Calculated properties

LaNiNpO6 (space group P-31c) by r2SCAN+U shifted to the HSE06 gap -> theoretical onset above band gap 0.03 eV, onset of direct absorption at 10 per μm 3.43 eV, direct absorption at 589 nm 0.00 per μm, efficiency of an ideal solar cell 0.5 μm thick by direct absorption 6.6 %
ZrCuZn3 (space group No. 11) by r2SCAN -> volume 15.2 Å³ per atom